In4Ga2Sb3As3 (P3m1); DFT-LDA; unit-cell volume 345.6 Å³; number of atoms in the cell 12
LiMgSeCl (R3m); r2SCAN meta-GGA; unit-cell volume (hexagonal axes, Z = 3) 289.0 Å³
CaSn2ZnO4 (Imm2); SevenNet-l3i5+D3(BJ) (machine-learned potential); unit-cell volume (Z = 2) 272.6 Å³
beta-NiZn (Pm-3m); SevenNet-0 (machine-learned potential); unit-cell volume (2 atoms) 24.04 Å³
HfV3 (Fm-3m); r2SCAN meta-GGA; unit-cell volume (Z = 4) 244.3 Å³
K2TlCl3 (Immm); r2SCAN meta-GGA; unit-cell volume (12 atoms) 382.8 Å³
Ag2Au3Cl4Br (R3m); DFT (PBE); unit-cell volume (hexagonal axes) 842.0 Å³; number of formula units Z 3
BaCaPt (Pnma); DFT (PBEsol); unit-cell volume (12 atoms) 351.7 Å³
Ga2CO (P3m1); SevenNet-0 (machine-learned potential); unit-cell volume 50.98 Å³; number of atoms in the cell 4
CuAl2-type dimanganese boride; revPBE+D3; unit-cell volume (Z = 4) 103.2 Å³; volume per atom 8.600 Å³
ZnGaAlO4 (Imma); DFT (PBEsol); unit-cell volume (28 atoms) 278.4 Å³
Ti2ZrSe4Te2 (P-3m1); rev-vdW-DF2; unit-cell volume 222.2 Å³; number of atoms in the cell 9
TlCl2Br (Cm); rev-vdW-DF2; unit-cell volume 485.4 Å³; number of atoms in the cell 16; volume per atom 30.34 Å³
K6O2S (P-31m); MACE-MPA-0 (machine-learned potential); unit-cell volume 281.5 Å³; number of atoms in the cell 9
plutonium hexaboride (Pm-3m); DFT (PBE); unit-cell volume 69.30 Å³; number of atoms in the cell 7; volume per atom 9.900 Å³
CaHfN2 (Pmmn); r2SCAN meta-GGA; unit-cell volume (8 atoms) 125.3 Å³; volume per atom 15.66 Å³